Calculated properties

compound  space group  theory  result
AgGaSnTe4  I-4  r2SCAN+rVV10  unit cell volume 459.9 Å³; number of atoms in the cell 14
Mo3Pd5  Pmm2  r2SCAN  volume of the conventional unit cell 121.0 Å³; number of formula units Z 1; volume per atom 15.13 Å³